K₂Ti₈O₁₇ (#12)
functional: r2SCAN+U
unit cell volume (54 atoms): 713.9 Å³

CuInI₄ (#82)
functional: r2SCAN+rVV10
unit-cell volume (Z = 2): 449.9 Å³